DFT results

Calculations on tetragonal Pt4SrSi4 [I422] with DFT-r2SCAN yield an absorption cross section per unit volume of a small sphere in water from 400 to 700 nm of 8.1 μm²/μm³ and an absorption cross section per unit volume of a small sphere in water from 700 to 1350 nm of 5.5 μm²/μm³.

With DFT-PBEsol, we obtain for NaSbSe2 [R-3m] (on the lattice of NaGdSe2) (remark: without LO-TO splitting) a highest Γ-point phonon frequency of 185 cm-1.

Calculations on MgSn3Te4 [P4/mmm] with r2SCAN+rVV10 yield a DOS(EF) of 0.008 per eV per atom.

With DFT-r2SCAN, we obtain for tungsten replacing silicon in amorphous Si0.3333O0.6667 (mean over sites) (remark: the same calculation in HSE06 failed its lab check; a learned potential made the glass) a double donor level (+2/+1) above Ev of 1.39 eV, a donor level (+1/0) above Ev of 3.30 eV and an acceptor level (0/-1) above Ev of 5.10 eV.

Calculations on MgP2 [Pna21] with DFT-r2SCAN yield an enthalpy of formation of -0.48 eV/atom.

With HSE06 with spin–orbit coupling, we obtain for holes in Na6Ge2S7 [C2/c] (remark: The holes are so heavy that they may hop rather than move in bands, which the calculation assumes) a Seebeck coefficient (1e+18 cm⁻³ doping, 600 K) of 780 μV K⁻¹, a Seebeck coefficient (1e+19 cm⁻³ doping, 600 K) of 582 μV K⁻¹, a Seebeck coefficient (1e+20 cm⁻³ doping, 600 K) of 384 μV K⁻¹ and a Seebeck coefficient (1e+21 cm⁻³ doping, 600 K) of 190 μV K⁻¹.

With r2SCANh, we obtain for orthorhombic AlLaSrBaSe5 [Fmmm] an enthalpy of formation of -2.08 eV/atom.

Calculations on rhombohedral Ca4N2ClI [R-3m] with DFT-PBEsol yield a Debye temperature from elastic wave velocities of 398.4 K.

Calculations on orthorhombic Zn16Ta [Cmcm] with DFT-r2SCAN yield a DOS(EF) (with SOC) of 0.20 per eV per atom and an atomisation energy per atom including spin-orbit effects of 1.86 eV/atom.

With DFT-r2SCAN, we obtain for rhombohedral Cu3Pt3Ti2 [R32] a CIE L* of 77, a redness (a*) of 2, a yellowness (b*) of 0.00 and a C* of 2.

With r2SCAN+rVV10, we obtain for tetragonal GaHg2AgTe4 [I-42m] a crystal density of 6.98 g/cm^3, an energy relative to the most stable decomposition products of 3 meV per atom and an E_coh of 2.44 eV/atom.

Calculations on orthorhombic CdBe2Se3 (010) [Fdd2] (5.8 Å film) with PBEsol+D3 yield a surface ionization potential (IP) of 5.72 eV.

With r2SCAN+rVV10 with HSE06 band edges, we obtain for C2/m AlNbO4(001) on Fm-3m ZrO2(111) a valence band step from ZrO2 to AlNbO4 of -0.29 eV and a conduction band step from ZrO2 to AlNbO4 of -0.17 eV.

With r2SCAN+rVV10, we obtain for CdGa2Cl8 [C2/m] an energy above the convex hull of 9 meV per atom, an E_coh of 3.02 eV/atom and a crystal density of 3.04 g/cm^3.

Calculations on hexagonal AlCoTi [P-62m] with PBEsol+DMFT yield a max. long-lived d moment (PM state) of 0.263 μ_B, a max. instantaneous d moment of 1.615 μ_B and a QP mass enhancement of 1.440.

With r2SCAN+rVV10, we obtain for monoclinic Bi4Mg2Sr3 [C2/m] an average Bader charge of Sr of 1.39 e, an average Bader charge of Mg of 1.47 e and an average Bader charge of Bi of -1.78 e.